Calculated properties

crystal, space group, functional, result
CaYPuO6, P-31c, r2SCAN+U, EFG Vzz (O) 5.01 ×10²¹ V/m²; asymmetry parameter of the electric field gradient at O 0.14; O quadrupolar coupling magnitude 3.10 MHz; position of the highest-frequency peak in the oxygen NQR spectrum 0.926 MHz
WPt5Cu2, I4/mmm, DFT (r2SCAN), EFG Vzz (W) -2.70 ×10²¹ V/m²; asymmetry parameter of the electric field gradient at W 0.00; EFG Vzz (Cu) 0.04 ×10²¹ V/m²; asymmetry parameter of the electric field gradient at Cu 0.00
Ca5Sn2, Cccm, DFT (r2SCAN), EFG Vzz (Sn) -2.40 ×10²¹ V/m²; asymmetry parameter of the electric field gradient at Sn 0.44
Pd3Au2Sb2, C2/m, DFT (r2SCAN), EFG Vzz (Sb) -5.36 ×10²¹ V/m²; asymmetry parameter of the electric field gradient at Sb 0.37; Sb quadrupolar coupling magnitude 70.4 MHz; position of the highest-frequency peak in the antimony NQR spectrum 20.6 MHz
Ba2LaNbO6, I4/m, DFT (r2SCAN), EFG Vzz (Ba) -10.9 ×10²¹ V/m²; asymmetry parameter of the electric field gradient at Ba 0.00; Ba quadrupolar coupling magnitude 62.4 MHz; position of the highest-frequency peak in the barium NQR spectrum 31.2 MHz; EFG Vzz (La) -0.68 ×10²¹ V/m²; asymmetry parameter of the electric field gradient at La 0.00
C4H9NO2S, P-1, r2SCAN+rVV10, EFG Vzz (N) 2.59 ×10²¹ V/m²; asymmetry parameter of the electric field gradient at N 0.38; N quadrupolar coupling magnitude 1.28 MHz; position of the highest-frequency peak in the nitrogen NQR spectrum 1.08 MHz; EFG Vzz (S) -23.1 ×10²¹ V/m²; asymmetry parameter of the electric field gradient at S 0.68
TiNb2Al2, P4/mbm, DFT (r2SCAN), EFG Vzz (Ti) 1.52 ×10²¹ V/m²; asymmetry parameter of the electric field gradient at Ti 0.00; Ti quadrupolar coupling magnitude 9.10 MHz; position of the highest-frequency peak in the titanium NQR spectrum 1.95 MHz; EFG Vzz (Nb) -4.24 ×10²¹ V/m²; asymmetry parameter of the electric field gradient at Nb 0.66
AgTlPo, Pnma, r2SCAN+rVV10, EFG Vzz (Ag) 3.69 ×10²¹ V/m²; asymmetry parameter of the electric field gradient at Ag 0.38; EFG Vzz (Tl) 3.05 ×10²¹ V/m²; asymmetry parameter of the electric field gradient at Tl 0.37; EFG Vzz (Po) -13.8 ×10²¹ V/m²; asymmetry parameter of the electric field gradient at Po 0.05
WO3, Cmcm, DFT (r2SCAN), EFG Vzz (W) -15.0 ×10²¹ V/m²; asymmetry parameter of the electric field gradient at W 0.90
SrPt, P63/mmc, DFT (r2SCAN), EFG Vzz (Sr) 6.51 ×10²¹ V/m²; asymmetry parameter of the electric field gradient at Sr 0.00; Sr quadrupolar coupling magnitude 48.0 MHz; position of the highest-frequency peak in the strontium NQR spectrum 8.00 MHz
K2TiF6, P63mc, DFT (r2SCAN), EFG Vzz (Ti) 0.86 ×10²¹ V/m²; asymmetry parameter of the electric field gradient at Ti 0.00; Ti quadrupolar coupling magnitude 5.15 MHz; position of the highest-frequency peak in the titanium NQR spectrum 1.10 MHz
KLiCu2Cl4, I222, r2SCAN+rVV10, EFG Vzz (Cl) 9.17 ×10²¹ V/m²; asymmetry parameter of the electric field gradient at Cl 0.15; Cl quadrupolar coupling magnitude 18.1 MHz; position of the highest-frequency peak in the chlorine NQR spectrum 9.09 MHz
TbCrTeO6, P-31c, r2SCAN+U, EFG Vzz (O) 9.71 ×10²¹ V/m²; asymmetry parameter of the electric field gradient at O 0.70; O quadrupolar coupling magnitude 6.01 MHz; position of the highest-frequency peak in the oxygen NQR spectrum 1.67 MHz
LaY2Pt2, P4/mbm, DFT (r2SCAN), EFG Vzz (La) 9.25 ×10²¹ V/m²; asymmetry parameter of the electric field gradient at La 0.00; La quadrupolar coupling magnitude 46.1 MHz; position of the highest-frequency peak in the lanthanum NQR spectrum 9.87 MHz; EFG Vzz (Y) 8.52 ×10²¹ V/m²; asymmetry parameter of the electric field gradient at Y 0.40
Sc3NbNi8, R3m, DFT (r2SCAN), EFG Vzz (Nb) 0.38 ×10²¹ V/m²; asymmetry parameter of the electric field gradient at Nb 0.00; Nb quadrupolar coupling magnitude 2.93 MHz; position of the highest-frequency peak in the niobium NQR spectrum 0.489 MHz
C12H8Cl2N4Ni, P21/c, r2SCAN+rVV10, EFG Vzz (Ni) -5.92 ×10²¹ V/m²; asymmetry parameter of the electric field gradient at Ni 0.45; Ni quadrupolar coupling magnitude 23.2 MHz; position of the highest-frequency peak in the nickel NQR spectrum 12.0 MHz; EFG Vzz (Cl) -9.11 ×10²¹ V/m²; asymmetry parameter of the electric field gradient at Cl 0.41
ZrNbSi, P4/nmm, DFT (r2SCAN), EFG Vzz (Zr) -5.84 ×10²¹ V/m²; asymmetry parameter of the electric field gradient at Zr 0.00; Zr quadrupolar coupling magnitude 24.9 MHz; position of the highest-frequency peak in the zirconium NQR spectrum 7.46 MHz; EFG Vzz (Nb) -2.07 ×10²¹ V/m²; asymmetry parameter of the electric field gradient at Nb 0.00
FePdBr7, Pc, r2SCAN+U+rVV10, EFG Vzz (Fe) 3.24 ×10²¹ V/m²; asymmetry parameter of the electric field gradient at Fe 0.51
Y8Zn, I4/mmm, DFT (r2SCAN), EFG Vzz (Zn) -0.81 ×10²¹ V/m²; asymmetry parameter of the electric field gradient at Zn 0.24; Zn quadrupolar coupling magnitude 2.38 MHz; position of the highest-frequency peak in the zinc NQR spectrum 0.706 MHz
NbP2, C2/m, DFT (r2SCAN), EFG Vzz (Nb) -5.03 ×10²¹ V/m²; asymmetry parameter of the electric field gradient at Nb 0.74; Nb quadrupolar coupling magnitude 38.9 MHz; position of the highest-frequency peak in the niobium NQR spectrum 6.19 MHz
RbPbBeBr5, C2/c, r2SCAN+rVV10, EFG Vzz (Be) -0.036 ×10²¹ V/m²; asymmetry parameter of the electric field gradient at Be 0.25; Be quadrupolar coupling magnitude 0.045 MHz; position of the highest-frequency peak in the beryllium NQR spectrum 0.023 MHz
Ba4InSbO8, Cmmm, DFT (r2SCAN), EFG Vzz (In) -15.0 ×10²¹ V/m²; asymmetry parameter of the electric field gradient at In 0.03; In quadrupolar coupling magnitude 280 MHz; position of the highest-frequency peak in the indium NQR spectrum 46.7 MHz; EFG Vzz (Sb) -2.59 ×10²¹ V/m²; asymmetry parameter of the electric field gradient at Sb 0.17
SrCu2Zn2, C2/c, DFT (r2SCAN), EFG Vzz (Sr) 3.74 ×10²¹ V/m²; asymmetry parameter of the electric field gradient at Sr 0.98; Sr quadrupolar coupling magnitude 27.6 MHz; position of the highest-frequency peak in the strontium NQR spectrum 4.22 MHz; EFG Vzz (Cu) 4.60 ×10²¹ V/m²; asymmetry parameter of the electric field gradient at Cu 0.20
CaMg2Br6, C2/m, r2SCAN+rVV10, EFG Vzz (Ca) -1.03 ×10²¹ V/m²; asymmetry parameter of the electric field gradient at Ca 0.82; Ca quadrupolar coupling magnitude 1.01 MHz; position of the highest-frequency peak in the calcium NQR spectrum 0.202 MHz; EFG Vzz (Mg) 0.25 ×10²¹ V/m²; asymmetry parameter of the electric field gradient at Mg 0.55